Computed values

ScAuPd4 (F-43m) | PBEsol | G_H 68.04 GPa | modulus of elasticity (Hill average) 179.9 GPa | elastic tensor component C11 242.4 GPa | elastic tensor component C12 131.9 GPa | elastic tensor component C44 78.18 GPa | polycrystalline Poisson's ratio ν (Hill average) 0.322
defect chalcopyrite ZnIn2Te4 | r²SCAN+rVV10 | stiffness coefficient c11 46.3 GPa | stiffness coefficient c12 25.5 GPa | stiffness coefficient c13 23.9 GPa | stiffness coefficient c33 45.5 GPa | stiffness coefficient c44 23.7 GPa | stiffness coefficient c66 26.5 GPa
Fe5Co2 (C2/m) | r2SCAN | principal component of the electric field gradient at the cobalt site -1.61 ×10²¹ V/m² | Co quadrupolar asymmetry parameter η_Q 0.99 | unsigned quadrupole coupling constant (QCC) of Co 16.4 MHz | highest NQR transition frequency for Co 3.14 MHz
TaPd5Zn (P4/mmm) | r2SCAN | intraband plasma frequency 3.93 eV | square root of the mean-square Fermi velocity 7.06 ×10⁵ m/s | ρλ 23.3 ×10⁻¹⁶ Ω m² | smallest intraband plasma frequency 3.17 eV | ω_p,max 4.27 eV | ρλ along the most favorable axis 20.0 ×10⁻¹⁶ Ω m²